According to r2SCAN+rVV10, Mg₂Ba₂Sb₂Te in R3̄m has a cell volume (hexagonal axes) of 739.2 Å³, a number of formula units Z of 3 and a volume per atom of 35.20 Å³.
According to r2SCAN+D3(BJ), Sn₂HfS₄Se₂ in Cm has a unit cell volume of 428.1 Å³ and a number of atoms in the cell of 18.
According to DFT-PBEsol, ZnNiCoZr in F222 (remark: doubtful: it relaxed to a cell whose proportions differ from the given one's by over 8%) has a unit cell volume of 214.3 Å³, a number of atoms in the cell of 16 and a volume per atom of 13.39 Å³.
At the r2SCAN+rVV10 level, brizziite (NaSbO₃) shows a conventional cell volume (hexagonal axes, Z = 6) of 383.1 Å³.
According to DFT-r2SCAN, Cu₇Ni₃ in C2/m has a unit cell volume (20 atoms) of 222.2 Å³ and a volume per atom of 11.11 Å³.
According to DFT-r2SCAN, GaPtLi₂ in P4₂/mmc has a unit-cell volume (Z = 2) of 109.6 Å³ and a volume per atom of 13.70 Å³.
At the DFT-PBEsol level, NbP in I4₁md shows a unit-cell volume (8 atoms) of 124.3 Å³ and a volume per atom of 15.54 Å³.
According to DFT-r2SCAN, Pt₂Ni₂V in C2/m has a unit cell volume of 129.2 Å³ and a number of formula units Z of 2.